First-principles data

1. monoclinic NiCu6Y2Ba4O15 [No. 8]: r2SCAN+U elastic modulus c44 28.1 GPa, elastic modulus c55 53.0 GPa, elastic modulus c66 90.4 GPa, elastic modulus c15 0.0 GPa, elastic modulus c25 0.0 GPa, elastic modulus c35 0.0 GPa
2. MgCdZn2Se4 [I-4]: r2SCAN rigidity modulus 22 GPa, Young's modulus of elasticity 58 GPa
3. Ba2FeScO6 [Fm-3m]: r2SCAN+U calculated band gap Eg 1.10 eV
4. orthorhombic Ga5Ru6Nb [No. 65]: r2SCAN enthalpy of formation -0.44 eV atom⁻¹
5. amorphous Zr–Cu (58 at.% Zr and 42 at.% Cu): r2SCAN (remark: a learned potential made the glass) gravimetric density 7.211 g/cc, mean coordination 12.19, average bond length d_avg 2.960 Å, ΔE_form -0.025 eV atom⁻¹
6. Hf2Cu2Zn15 [R-3m]: r2SCAN density of states at the Fermi energy including spin-orbit interaction 0.25 per eV per atom, cohesive energy with SOC 2.33 eV atom⁻¹
7. monoclinic iron(II) oxide [No. 12]: r2SCAN+U shortest Fe–O distance 2.14 Å
8. rhombohedral Mg9YLa2 [No. 166]: r2SCAN bulk elastic modulus 39 GPa
9. tetragonal CaK8Se6 [No. 121]: r2SCAN+rVV10 Ca quadrupolar coupling constant CQ (absolute value) 3.05 MHz, highest Ca NQR frequency 0.654 MHz
10. monoclinic CoFe [No. 12]: r2SCAN DOS at the Fermi level 0.49 per eV per atom
11. KYbS2 [R-3m], (0001) surface, ending in half a plane of K over S: r2SCAN azimuthally averaged tensile surface stress -0.1 N/m
12. rhombohedral FeCo2GeO6 [No. 146]: r2SCAN+U Co RMS displacement per axis at 0 K 0.036 Å, Fe RMS displacement per axis at 0 K 0.038 Å, Ge RMS displacement per axis at 0 K 0.032 Å, O RMS displacement per axis at 0 K 0.050 Å